Bi4O4TeSe (space group Cmmm) / DFT-LDA / mixing enthalpy with respect to I4/mmm Bi2O2Se and I4/mmm Bi2O2Te 8.673 meV per atom